r2SCAN run on LiMgNiSn (F-43m, no. 216) finished: ρ = 5.65 g/cm³, cohesive energy of the solid = 3.14 eV/atom, density of states at the Fermi level = 0.315 per eV per atom
r2SCAN run on CdF6Os (R-3, no. 148) finished: ρ = 6.09 g/cm³, decomposition energy ΔE_d (compound minus competing phases) = 9 meV atom⁻¹, cohesive energy of the solid = 3.90 eV/atom